Simulation summary

- antifluorite Mg2Ge (space group No. 225), (111) facet, 7.4 Å film: PW91 surface ionization energy 3.43 eV
- Al2CO (space group No. 187), (11-20) facet, 8.6 Å film: rSCAN surface ionization energy 5.32 eV
- ZrNCl (space group R-3m), sheet, 2 layers: PBEsol surface ionization energy 6.61 eV
- PbSnBr6 (space group No. 146), 2D sheet, 2 layers: HSEsol (remark: doubtful) surface ionization energy 7.77 eV
- Hf3As2S3 (space group No. 189), (10-10) facet, 6.2 Å film: PBE surface ionization energy 3.64 eV
- monoclinic InSe (space group C2/m), sheet, 3 layers: PBE+D3(BJ) surface ionization energy 5.46 eV
- WMoTe4 (space group No. 51), 2D sheet, 2 layers: PBEsol surface ionization energy 4.73 eV
- InGa2PAs2 (space group P3m1), (11-20) surface, 8.2 Å film: PBE surface ionization energy 5.05 eV